Crystal; Symmetry; Method; Energy above hull [meV/atom]; Cohesive energy [eV/atom]; States at Fermi level [per eV per atom]; Unenhanced Sommerfeld coefficient [mJ/(mol K²)]; Density [g/cm³]
La5Mg4Ag; P4/mmm; r2SCAN; 6; 3.09; 0.80; 18.9; 4.87